formula; symmetry; theory; remark; result; experimental value
NiCr2ZrO6; P21/c; r²SCAN+U; -; calculated least direct gap 2.48 eV; -
Y4NiRh3BiTe3; R3m, #160; HSE06; -; calculated least direct gap 0.82 eV; -
C17H18OS2; Iba2, #45; HSE06; -; "calculated least direct gap 4.37 eV; calculated band gap with spin-orbit coupling 4.37 eV"; -
Ag2MoI4O14; C2/c, #15; HSE06; -; calculated least direct gap 3.71 eV; -
YTa3O9; Pnma; HSE06; -; "calculated least direct gap 4.31 eV; calculated band gap with spin-orbit coupling 4.28 eV; calculated least direct gap with spin-orbit coupling 4.28 eV"; -
SrSn3O4; P-62c; GW (G0W0@r²SCAN); -; "calculated least direct gap 2.92 eV; quasiparticle weight at valence top 0.78; quasiparticle weight at conduction bottom 0.80; calculated band gap with spin-orbit coupling 2.91 eV; calculated least direct gap with spin-orbit coupling 2.91 eV"; -
Cs3K2BaNi6O12; P-1; r²SCAN+U; -; calculated least direct gap 0.78 eV; -
BaUO4; Pbcm, #57; r²SCANh; -; "calculated least direct gap 3.45 eV; density 7.55 g/cm³"; density = 7.56 g/cm³ (orthorhombic, 298 K)
FePTe; P2_1/c, #14; HSE06; -; "calculated least direct gap 1.86 eV; calculated band gap with spin-orbit coupling 1.71 eV; calculated least direct gap with spin-orbit coupling 1.85 eV"; -
TbBiI6; C2, #5; r²SCAN+rVV10; 4f levels left out; calculated least direct gap 3.17 eV; -
LiTaO2; P6_3/mmc, #194; HSE06; -; "calculated least direct gap 2.71 eV; calculated band gap with spin-orbit coupling 2.47 eV"; -
KPbTiCl6; Cc, #9; HSE06; -; "calculated least direct gap 2.75 eV; calculated band gap with spin-orbit coupling 2.68 eV"; -
LiSr2CoN2; P4_2/mnm, #136; GW (G0W0@r²SCAN); -; "calculated least direct gap 0.61 eV; calculated band gap with spin-orbit coupling 0.61 eV; distance between the two spins' valence tops 0.50 eV; distance between the two spins' conduction bottoms 0.07 eV; quasiparticle weight at valence top 0.60; quasiparticle weight at conduction bottom 0.76"; -
EuPO4; P21/c; HSE06; -; calculated least direct gap 2.89 eV; -
CdO; F-43m, #216; HSE06; -; "calculated least direct gap 0.99 eV; calculated band gap with spin-orbit coupling 0.97 eV; calculated least direct gap with spin-orbit coupling 0.97 eV"; CdO (Fm-3m): smallest direct gap = 2.2 eV, optical gap = 2.5 eV (direct)
UOCl; R-3m, #166; HSE06; -; calculated least direct gap 0.34 eV; -
C12H8Hg2I4N6; P-1, #2; HSE06; -; "calculated least direct gap 2.03 eV; calculated band gap with spin-orbit coupling 1.81 eV; calculated least direct gap with spin-orbit coupling 1.87 eV"; -
WMo2Te2Se2S2; P3m1; HSE06; -; "calculated least direct gap 0.43 eV; calculated band gap with spin-orbit coupling 0.12 eV; calculated least direct gap with spin-orbit coupling 0.25 eV"; -
Cs2SrThSe4; P2/m, #10; HSE06; -; "calculated least direct gap 2.66 eV; calculated band gap with spin-orbit coupling 2.57 eV; calculated least direct gap with spin-orbit coupling 2.57 eV"; -
Sr2TbCu2GaO7; Ima2; r2SCAN; 4f levels left out; calculated least direct gap 1.20 eV; -
Be5PoTe4; I-4, #82; HSE06; -; calculated least direct gap 3.09 eV; -
PbCd6O8; Fm-3m, #225; HSE06; -; calculated least direct gap 1.28 eV; -
Bi2Se3; R-3c, #167; r²SCAN+rVV10; -; "calculated least direct gap 1.11 eV; calculated band gap with spin-orbit coupling 0.35 eV"; Bi2Se3 (tetradymite, R-3m): band gap = 0.27 eV (298 K)
NaCa2TcH6; Fm-3m, #225; HSE06; -; "calculated least direct gap 3.05 eV; calculated band gap with spin-orbit coupling 3.02 eV"; -
La2CoRuO8; P-1; HSE06; -; calculated least direct gap 1.17 eV; -
BaMo2O5(SeO3)2; Cmc21; HSE06; -; "calculated least direct gap 3.93 eV; calculated band gap with spin-orbit coupling 3.88 eV"; -
TaAsO4; Pc, #7; HSE06; -; "calculated least direct gap 4.11 eV; calculated band gap with spin-orbit coupling 3.87 eV; calculated least direct gap with spin-orbit coupling 4.06 eV"; -
CsNaAl2Br8; R-3, #148; r²SCAN+rVV10; -; calculated least direct gap 5.07 eV; -
Ga2Al4S9; Cmc2_1, #36; r2SCAN; -; calculated least direct gap 3.28 eV; -
BeSnO3; R-3c, #167; HSE06; -; "calculated least direct gap 4.45 eV; calculated band gap with spin-orbit coupling 4.45 eV"; -
NaPdPSe4; I4/mcm, #140; HSE06; -; "calculated least direct gap 2.20 eV; calculated band gap with spin-orbit coupling 1.68 eV"; -
CuHF3; P2_1/c, #14; HSE06; -; calculated least direct gap 5.09 eV; -